We ran WC on Cd3Se2Te [#156] and found that its unit-cell volume is 359.9 Å³ and its number of atoms in the cell is 12.

When ScMg2Sn2 [#63] is calculated with DFT-r2SCAN, the unit-cell volume is 455.0 Å³ and the number of atoms in the cell is 20.

We ran DFT-r2SCAN on lead metagermanate [#148] and found that its unit-cell volume (hexagonal axes) is 1543 Å³ and its number of formula units Z is 18.

When HfV2N [#36] is calculated with DFT-PBEsol, the unit-cell volume (16 atoms) is 207.6 Å³.

When AgIn2SbTe2 [I-4m2] is calculated with DFT-PBEsol, the unit-cell volume (Z = 2) is 403.1 Å³.

We ran DFT-r2SCAN on CoNi6Ga [#123] and found that its unit-cell volume is 86.86 Å³ and its number of formula units Z is 1.

We ran r2SCAN+rVV10 on Tl2MgSnTe4 [#15] and found that its unit-cell volume (Z = 8) is 2348 Å³ and its volume per atom is 36.69 Å³.

When Cu3WO6 [Pa-3] is calculated with DFT-r2SCAN, the unit-cell volume is 938.4 Å³, the number of formula units Z is 8 and the volume per atom is 11.73 Å³.

When Sc5Ir4Ga [#123] is calculated with DFT-r2SCAN, the unit-cell volume (Z = 1) is 169.7 Å³.

We ran PBE+D3(BJ) on copper scandium oxide [#123] and found that its unit-cell volume (Z = 1) is 41.65 Å³ and its volume per atom is 10.41 Å³.

When YNi2Zn2 [#139] is calculated with DFT-r2SCAN, the unit-cell volume is 157.5 Å³ and the number of atoms in the cell is 10.

When Bi7CoAl4O18 [#1] is calculated with r2SCAN+rVV10, the unit-cell volume (30 atoms) is 386.4 Å³.

When argentic oxide [#15] is calculated with DFT-r2SCAN, the unit-cell volume is 237.3 Å³ and the number of formula units Z is 8.

When GaAs3Sb4Se4Te8 [#6] is calculated with PET-OMAD-S+D3(BJ) (machine-learned potential), the unit-cell volume (20 atoms) is 514.9 Å³ and the volume per atom is 25.74 Å³.

When YScN2 [#164] is calculated with DFT-PBEsol, the unit-cell volume is 152.7 Å³ and the number of atoms in the cell is 12.

We ran DFT-r2SCAN on VCr2GaB4 [Pmmm] and found that its unit-cell volume is 69.96 Å³, its number of atoms in the cell is 8 and its volume per atom is 8.745 Å³.

When InAl2BP4 [#156] is calculated with DFT-PBEsol, the unit-cell volume is 154.9 Å³, the number of atoms in the cell is 8 and the volume per atom is 19.36 Å³.

We ran r2SCAN+U on Cs5CdNi4F15 [#194] and found that its unit-cell volume is 843.0 Å³ and its number of formula units Z is 2.

When Sr4TeSe3 [P4/mmm] is calculated with DFT-HSE06, the unit-cell volume is 261.0 Å³ and the number of atoms in the cell is 8.

We ran B3LYP on 2H-molybdenum(IV) selenide [#194] (remark: it relaxed far from the starting structure) and found that its unit-cell volume (6 atoms) is 193.1 Å³ and its volume per atom is 32.18 Å³.

We ran DFT-PBEsol on Co7AgCuSn3 [#44] and found that its unit-cell volume is 317.2 Å³, its number of atoms in the cell is 24 and its volume per atom is 13.22 Å³.

When C5H8F4N2O [C2/c] is calculated with r2SCAN+rVV10, the unit-cell volume (Z = 4) is 675.9 Å³ and the volume per atom is 8.448 Å³.

When CdHgTe2 [#115] is calculated with DFT-PBEsol, the unit-cell volume is 138.2 Å³ and the number of formula units Z is 1.

When CdZn2WAs4 [I-42m] is calculated with MACE-MPA-0 (machine-learned potential), the unit-cell volume is 397.8 Å³, the number of atoms in the cell is 16 and the volume per atom is 24.86 Å³.